First-principles data

| Formula | Symmetry | System | Functional | Remark | Result |
|---|---|---|---|---|---|
| LiPa2Pt3 | C2/m | - | r2SCAN meta-GGA | - | average Bader volume of Li 3.1 Å3; average Bader volume of Pa 19.7 Å3; average Bader volume of Pt 24.7 Å3 |
| orthorhombic AgSSrTe2Y | Cmcm, #63 | - | HSE06 with spin–orbit coupling | - | σ_a/τ (undoped, 900 K) 0.0015 ×10¹⁸ per Ω m s; undoped electrical conductivity over relaxation time along the b axis at 900 K 0.00089 ×10¹⁸ per Ω m s; σ_c/τ (undoped, 900 K) 0.00029 ×10¹⁸ per Ω m s |
| orthorhombic F5In2NZn | Pmn21, #31 | - | r2SCAN+rVV10 | - | electron DOS mass 0.31 m_e; DOS effective mass m_d* for holes 6.48 m_e; minimum energy separation to the next conduction band for states near the CBM 1.99 eV; lightest principal electron mass 0.31 m_e; m*_e along the heaviest axis 0.32 m_e; magnitude of the exchange splitting of the conduction band edge 0.00 eV |
| orthorhombic manganese gallium selenide MnGaSe3 | Pnma, #62 | T = 600 K | r2SCAN meta-GGA | - | v_median of heat carriers along the axis of smallest κ 1.7 km/s; median τ of heat-carrying phonons along the direction of lowest κ 37 ps |
| La4Si2O7S3 | I41/amd | O vacancy, site 16h at 0 0.03 0.17, in the growth that favours it most | r2SCAN with HSE06 band edges | further charges may be stable | formation energy for E_F in the middle of the band gap 1.27 eV |
| Sc4Al3Sn | Pmm2 | - | r2SCAN meta-GGA | - | mean atomic volume 21.9 Å^3/atom |
| rhombohedral gallium chromium titanium selenide GaCr3TiSe8 | R3m, #160 | - | r2SCAN and PBEsol+U | signs depend on the cell's orientation | piezoelectric matrix element e15 (stress-charge form) -0.16 C/m²; piezoelectric matrix element e22 (stress-charge form) 0.06 C/m²; piezoelectric matrix element e31 (stress-charge form) -0.02 C/m²; piezoelectric matrix element e33 (stress-charge form) -0.01 C/m² |
| triclinic C6H8FeN4O3 | P-1, #2 | - | r2SCAN+rVV10 shifted to the HSE06 gap | - | refractive index in the long-wavelength limit 1.97; ion-clamped dielectric constant 3.88; refractive index n (λ = 589 nm) 2.08; long-wavelength refractive-index anisotropy 0.506; refractive-index anisotropy at 589 nm 0.639; Abbe number V_d 11 |
| CoPdSb6 | C2/m | - | r2SCAN+rVV10 | - | ρλ product along the least favorable axis 34.5 ×10⁻¹⁶ Ω m²; current spin polarisation P 31 % |
| hexagonal B2Ba3O12Ti3 | P-62m, #189 | - | GW (G₀W₀@r2SCAN) | - | calculated smallest direct band-gap energy E_g,dir 4.69 eV; quasiparticle residue at the top of the valence band 0.74; QP weight at the CBM 0.74; calculated band gap in the presence of spin-orbit coupling 4.13 eV; calculated smallest direct gap including spin–orbit coupling (SOC) 4.68 eV |
| Hf4Zr2GaBi2 | Amm2 | - | LAK | doubtful: it includes the strain energy of another functional's geometry | heat of formation -0.30 eV per atom |
| trigonal F2HfO6P2 | P-3m1, #164 | hole carriers | r2SCAN with spin–orbit coupling | - | Seebeck coefficient α for a doping density of 1e+18/cm³ at room temperature 653 μV K⁻¹; Seebeck coefficient α for a doping density of 1e+19/cm³ at room temperature 455 μV K⁻¹; Seebeck coefficient α for a doping density of 1e+20/cm³ at room temperature 258 μV K⁻¹; Seebeck coefficient α for a doping density of 1e+21/cm³ at room temperature 78 μV K⁻¹ |
| monoclinic scandium selenide Sc2Se3 | P21/m, #11 | - | r2SCAN+rVV10 | - | per-axis rms displacement of Sc atoms from equilibrium at 298 K 0.096 angstrom; per-axis rms displacement of Se atoms from equilibrium at 298 K 0.093 angstrom |
| hexagonal tungsten telluride WTe2 | P-6m2, #187 | - | r2SCAN+rVV10 | - | m*_DOS (electrons) 2.7 m_e; effective density of states for electrons at room temperature 1.1e+20 cm⁻³; energy of the next conduction band above the lowest one 0.00 eV; effective hole mass 1.1 m_e; m*_DOS,h 2.0 m_e; hole effective density of states (Nv) at room temperature 7e+19 cm⁻³ |
| monoclinic Ti5Pd5Cu2 intermetallic | C2/m, #12 | - | r2SCAN meta-GGA | - | L* value 77; colour parameter a* 1; b* coordinate in CIELAB colour space 1; chroma (C*_ab) 1 |
| Mg2In4Bi3 | P-1 | - | r2SCAN+rVV10 | - | heat of formation -0.03 eV per atom |